DFT results

With r2SCAN, we obtain for a neutral vacancy on the Ni sublattice in orthorhombic VNiP in Pnma (μ_Ni at the Ni-rich limit) an energy of formation of 0.96 eV. Calculations on orthorhombic CsCdAuS2 in Cmme (geometry: r2SCAN-rVV10) with G0W0@r2SCAN yield a calculated bandgap energy of 3.65 eV. Measurements on CsCdAuS2 (phase not stated) find a band gap of 3.0 eV.